Computed values

Task: estimate the LDA result for ordered Ta₀.₅Nb₀.₅C (C2/m, no. 12) (R3̄m-type ordering) (remark: doubtful: it includes the strain energy of another functional's geometry).
Answer: energy relative to the Cm order -0.243 meV/atom

Q: What does PET-OMAD-S (machine-learned potential) give for ordered Mg₀.₅Zn₀.₅S (Cc, no. 9)?
A: The energy relative to the Cm order is 0.055 meV/atom.